formula  symmetry  functional  HSE06 maximum directional coefficient of thermal expansion at 300 K [10⁻⁶/K]  maximum absolute principal thermal expansivity at 300 K from HSE06 [10⁻⁶/K]
GaSiPN₄  I2₁2₁2₁  first-order quasi-harmonic phonons in HSE06 (with r²SCAN's k-mesh correction)  2.1  2.1